Calculated properties

NbW2B6 in R-3m by rev-vdW-DF2 → unit cell volume (hexagonal axes) 243.0 Å³, number of formula units Z 3
cubic I1 Na1 O6 Ra2 in Fm-3m, #225 by r²SCAN → unit cell volume (40 atoms) 613.6 Å³